At the r2SCAN with HSE06 band edges level, CaSi on Si(001) shows an E_c − E_F at the interface of 0.520 eV and an E_F − E_v at the interface of 0.599 eV. At the hybrid DFT (HSE06) level, Sr replacing Ag in monoclinic AgMoO₆P (space group P2₁/c) (crystallographic site 4e, x/a = 0.08, y/b = 0.21, z/c = 0.13) (remark: further charges may be stable) shows a charge-state transition level (+/0) referenced to the VBM of 2.63 eV and a charge-state transition level (+/0) under the CBM of 0.73 eV.